Computed values

compound	symmetry	functional	remark	result
tetragonal BaZnBiSb	I4/mmm	PBEsol	-	unit-cell volume (16 atoms) 477.3 Å³
Pd7Te2	R-3	LDA	-	conventional cell volume (hexagonal axes) 1289 Å³; number of formula units Z 9; volume per atom 15.91 Å³
trigonal Pb4S2SeTe	P3m1	PBEsol	-	cell volume (8 atoms) 285.3 Å³
trigonal GeSSe	P3m1	PET-OMat-S+D3(BJ) (machine-learned potential)	-	unit cell volume 63.62 Å³; number of atoms in the cell 3
Ba2CaAg2S4	C2/m	r2SCAN	-	unit cell volume (Z = 2) 444.0 Å³
rhombohedral Bi2Te3	R-3m	PBE+D3(BJ)	-	cell volume V (hexagonal axes, 15 atoms) 501.3 Å³
orthorhombic NpV2PoO8	Imm2	r2SCAN	-	unit cell volume 337.9 Å³; number of atoms in the cell 24
rhombohedral Ta3V3Nb	R-3	HSE06	doubtful: it relaxed to a cell whose proportions differ from the given one's by over 8%	conventional cell volume (hexagonal axes) 672.7 Å³; number of atoms in the cell 42